DFT results

Formula  Space group  System  Method  Remark  Result
Ti2Ni2GaSb  I-42d, No. 122  germanium replacing antimony  r²SCAN with HSE06 band edges  -  E(0/-) - E_VBM 0.04 eV; E_CBM - E(0/-) 0.67 eV
La2NiIr3Ga4  P-4m2, No. 115  -  r2SCAN  -  La 5d partial density of states at the Fermi level per eV per La atom 0.58; La 4f partial density of states at the Fermi level per eV per La atom 0.088; Ni 3d partial density of states at the Fermi level per eV per Ni atom 0.51; Ir 5d partial density of states at the Fermi level per eV per Ir atom 0.47; Ga 4s partial density of states at the Fermi level per eV per Ga atom 0.061; Ga 4p partial density of states at the Fermi level per eV per Ga atom 0.39
Zn2SiO4 phase II  -  zinc-on-silicon antisite, in the growth that favours it most  r²SCAN with HSE06 band edges  further charges may be stable  defect formation energy ΔHD,q (q = -1, EF = EV) 5.89 eV; defect formation energy ΔHD,q (q = -2, EF = EV) 8.77 eV
COS  R3m, No. 160  -1% biaxial strain in the (10-10) plane  HSE06+D3  doubtful  hole eff. mass (directional harmonic avg.) 4.074 m_0
tetragonal AgGaS2(101)/tetragonal CuGaSe2(101) interface  -  -  r²SCAN+rVV10 with HSE06 band edges  not checked against measurements  barrier height for holes going from AgGaS2 to CuGaSe2 -0.83 eV; barrier height for electrons going from CuGaSe2 to AgGaS2 0.08 eV
Sc5TiN6  C2/m, No. 12  neutral vacant titanium site, Ti-rich  r2SCAN  -  unrelaxed formation energy E_f 8.87 eV
Hf4Ti4BiAsSb2  Amm2, No. 38  -  HSE03  doubtful: the cell and its end members may not have kept one structure  ΔE_mix vs. I4mm Hf2Ti2BiSb and I4mm Hf2Ti2AsSb 26.92 meV per atom
PtS2  R-3m, No. 166  at 300 K  r²SCAN+rVV10  -  cubic anharmonic force as a percentage of the harmonic force at classical thermal displacements 13; Γ_4ph as a percentage of Γ_total for heat-carrying phonons 5; Wigner coherence term as a percentage of total κL 0.00
BaAg2PbF8  I-4, No. 82  -  HSE06  -  calculated energy band gap 1.99 eV
VNbTaO6  P42nm  no spin  r2SCAN  -  density of states within about 0.4 eV of the Fermi energy 0.418 states/eV per atom; energy relative to the solution obtained from ferromagnetic initial spins 1044 meV per V atom
Bi10Se3  R-3m, No. 166  -  r²SCAN+D4  -  four-phonon contribution to the total scattering rate of heat-carrying phonons at room temperature (BTE, r2SCAN) 24.6 %; phonon MFP at 50% of cumulative κL at room temperature from the Boltzmann transport equation with r2SCAN 12.7 nm
AuInSn  P4_2/mmc, No. 131  -  MS-B86bl  -  density of states within about 0.2 eV of the Fermi energy 0.330 states/eV per atom
(0001)-oriented Nb3VS6 surface  P6_322, No. 182  terminated by half a plane of V, with 3 S beneath  r2SCAN  -  work function Φ 3.89 eV
SnNb2O6  C2/c, No. 15  migration of the tin vacancy, ion charge: 2, path: the easiest  HSE06 on a learned potential's paths  -  migration barrier Em 1.26 eV
Rb3CuI2  Immm  +1.5% biaxial strain in the (001) plane  HSE06  -  lowest q = 0 optical phonon frequency ν_opt (minus sign if imaginary) 36.75 cm-1
Ni3Rh4Si  I4/mmm, No. 139  -  r2SCAN  -  Vzz(Rh) -0.69 ×10²¹ V/m²; EFG asymmetry parameter η at the Rh site 0.43; Vzz(Si) -0.10 ×10²¹ V/m²; EFG asymmetry parameter η at the Si site 0.00